| compound | symmetry | functional | remark | result |
|---|---|---|---|---|
| cubic BZO | Pm-3m | DFT-PBE | - | unit cell volume (Z = 1) 75.50 Å³ |
| AuLi3O | Pm-3m | SCAN | - | unit cell volume 61.13 Å³; number of atoms in the cell 5 |
| CNTa2 | Amm2 | DFT-HSE06 | - | volume of the conventional unit cell (Z = 6) 280.0 Å³ |
| tetragonal strontium hafnium oxide | - | DFT-r2SCAN | - | cell volume V (20 atoms) 273.5 Å³; volume per atom 13.68 Å³ |
| CGeSi2 | Pm | SevenNet-0 (machine-learned potential) | doubtful: it relaxed to a cell whose proportions differ from the given one's by over 8% | volume of the conventional unit cell 123.2 Å³; number of formula units Z 2 |
| AlAs2Ga3P2 | Fmm2 | DFT-PBEsol | - | volume of the conventional unit cell 685.4 Å³; number of formula units Z 4 |
| CDy2O | R-3m | DFT-r2SCAN | - | volume of the unit cell (hexagonal axes) 182.4 Å³; number of atoms in the cell 12 |
| CuSiTa | Pnma | DFT-r2SCAN | - | cell volume V (12 atoms) 165.1 Å³; volume per atom 13.76 Å³ |
| GaO3Sc | P6_3cm | DFT-PBEsol | - | cell volume 324.6 Å³; number of formula units Z 6 |
| Cs2Br3Cl3 | R3m | r2SCAN+rVV10 | - | cell volume (hexagonal axes) 790.1 Å³; number of formula units Z 3 |
| K2Li3In3O7 | P31m | DFT-r2SCAN | - | unit cell volume 193.2 Å³; number of atoms in the cell 15 |
| Ge8Mo2TiW | Pm | DFT-PBEsol | - | unit-cell volume 188.3 Å³; number of formula units Z 1 |
| CsErTe2 | P6_3/mmc | HSEsol | - | conventional cell volume (Z = 2) 298.6 Å³ |
| GeSi2 | P-3m1 | Tersoff (force field) | - | unit-cell volume 250.3 Å³; number of formula units Z 4 |
| SSb2SeTe | Pm | rev-vdW-DF2 | - | conventional cell volume (Z = 2) 281.3 Å³; volume per atom 28.13 Å³ |
| Mn3Se4 | I-42m | DFT-r2SCAN | - | unit cell volume 353.4 Å³; number of atoms in the cell 14 |